DFT results

Pt4NiCoRu2 in R-3m
functional: DFT-PBE
remark: another spin order may be lower
magnetic moment per formula unit: 3.89 μB